Q: What does HISS give for Al2InGa2As5 in Cm?
A: The volume of the unit cell is 470.4 Å³ and the number of atoms in the cell is 20.

Q: What does MACE-MPA-0 (machine-learned potential) give for CdHg2MgTe4 in I-4?
A: The volume of the unit cell is 582.0 Å³ and the number of atoms in the cell is 16.

Task: estimate the r²SCAN result for Dy<sub>2</sub>Rh<sub>3</sub>Ge<sub>5</sub> (dysprosium rhodium germanide) in Ibam.
Answer: volume of the unit cell 705.2 Å³, number of atoms in the cell 40 and volume per atom 17.63 Å³

Task: estimate the PBEsol result for NbMoPt2 in Pm.
Answer: volume of the unit cell 123.6 Å³ and number of atoms in the cell 8

Q: What does r²SCAN give for Ti<sub>2</sub>Ru<sub>3</sub>O<sub>10</sub> (titanium ruthenium oxide) in Cmmm?
A: The volume of the unit cell is 628.8 Å³ and the number of atoms in the cell is 60.

Q: What does r²SCAN give for antifluorite Na2Se in Fm-3m?
A: The volume of the unit cell is 311.8 Å³ and the number of atoms in the cell is 12.

Task: estimate the r²SCAN+rVV10 result for LaAgSnTe<sub>3</sub> (lanthanum silver tin telluride) in Cmcm.
Answer: volume of the unit cell 749.8 Å³ and number of formula units Z 4

Q: What does r²SCAN give for InGaTe<sub>5</sub> (indium gallium telluride) in I-4?
A: The volume of the unit cell (Z = 2) is 478.3 Å³.

Q: What does PBEsol give for MoCoSi (molybdenum cobalt silicide) in Pnma?
A: The volume of the unit cell is 147.2 Å³ and the number of atoms in the cell is 12.

Q: What does MACE-MPA-0 (machine-learned potential) give for Au3AlSbBi in P21/m?
A: The volume of the unit cell (12 atoms) is 271.8 Å³.

Q: What does MACE-MPA-0 (machine-learned potential) give for intermetallic Fe<sub>3</sub>Co<sub>4</sub>Ni<sub>3</sub> in P3m1?
A: The volume of the unit cell (Z = 1) is 113.0 Å³ and the volume per atom is 11.30 Å³.

Task: estimate the r²SCAN result for K<sub>2</sub>O<sub>6</sub>BrCl in R3m.
Answer: volume of the unit cell (hexagonal axes, 30 atoms) 499.2 Å³

Q: What does PBEsol give for FrKBrCl in P2/m?
A: The volume of the unit cell is 314.7 Å³ and the number of formula units Z is 2.

Q: What does r²SCAN give for LaZrO<sub>2</sub> (lanthanum zirconium oxide) in P1?
A: The volume of the unit cell is 1271 Å³ and the number of formula units Z is 19.

Task: estimate the PET-MAD-S 1.6 (machine-learned potential) result for intermetallic BaLa<sub>2</sub>Ag in P4mm.
Answer: volume of the unit cell (4 atoms) 143.5 Å³

Task: estimate the PBEsol result for HfV<sub>2</sub>C<sub>2</sub> (hafnium vanadium carbide) in Immm.
Answer: volume of the unit cell (Z = 2) 118.1 Å³

Task: estimate the r²SCAN result for Ga<sub>7</sub>P<sub>2</sub>N<sub>4</sub>Sb in R3m.
Answer: volume of the unit cell (hexagonal axes, 42 atoms) 681.5 Å³

Task: estimate the r²SCAN result for Ta<sub>5</sub>W<sub>17</sub>GeSb in I4mm.
Answer: volume of the unit cell 810.7 Å³ and number of atoms in the cell 48

Task: estimate the r²SCAN result for ScAlCO in R-3m.
Answer: volume of the unit cell (hexagonal axes, 24 atoms) 278.5 Å³ and volume per atom 11.60 Å³

Q: What does GFN1-xTB (tight binding) give for Ag<sub>2</sub>ClI in P3m1?
A: The volume of the unit cell is 127.8 Å³ and the number of formula units Z is 1.

Q: What does PET-OMat-S+D3(BJ) (machine-learned potential) give for Bi<sub>4</sub>AsTe<sub>4</sub>I in C2/m?
A: The volume of the unit cell (Z = 2) is 660.6 Å³.

Task: estimate the PBEsol result for L12 ZrIr<sub>3</sub>.
Answer: volume of the unit cell (4 atoms) 60.80 Å³

Task: estimate the r²SCAN+rVV10 result for Mg<sub>2</sub>Cr<sub>2</sub>S<sub>5</sub> (magnesium chromium sulfide) in C2/m.
Answer: volume of the unit cell (Z = 16) 2566 Å³ and volume per atom 17.82 Å³

Q: What does PBE give for CsCuF<sub>2</sub> (cesium copper fluoride) in R-3m?
A: The volume of the unit cell (hexagonal axes, Z = 3) is 218.1 Å³ and the volume per atom is 18.18 Å³.